Calculated properties

Ag2HgSiTe3Se (space group P1)
functional: r²SCAN+rVV10
unit cell volume: 231.5 Å³
number of atoms in the cell: 8

Xe (space group Im-3m)
functional: HSE06+D3
unit cell volume (2 atoms): 146.2 Å³

MgZn2O3 (space group Immm)
functional: r2SCAN
unit cell volume: 115.3 Å³
number of atoms in the cell: 12

Mg2Pt5Ge (space group Pbam)
functional: r2SCAN
unit cell volume (Z = 2): 240.3 Å³
volume per atom: 15.02 Å³

CoFe (space group C2/m)
functional: SevenNet-0 (machine-learned potential)
unit cell volume: 89.62 Å³
number of formula units Z: 4

Nb2CSi (space group Imm2)
functional: PET-MAD-S 1.6 (machine-learned potential)
unit cell volume (8 atoms): 105.7 Å³

HfAuAg2 (space group I4/mmm)
functional: HISS
unit cell volume (Z = 2): 144.3 Å³

Cd6S5Se (space group Cm)
functional: r2SCAN
unit cell volume: 624.5 Å³
number of atoms in the cell: 24

Na7S2Cl3 (space group P3m1)
functional: r²SCAN+rVV10
unit cell volume (12 atoms): 298.0 Å³

C40 NbSi2
functional: SevenNet-0 (machine-learned potential)
unit cell volume: 133.1 Å³
number of atoms in the cell: 9

CdPbF6 (space group R-3)
functional: r²SCAN+D3(BJ)
unit cell volume (hexagonal axes): 286.2 Å³
number of formula units Z: 3

TiVCSi (space group P-3m1)
functional: PBEsol
unit cell volume (8 atoms): 94.27 Å³
volume per atom: 11.78 Å³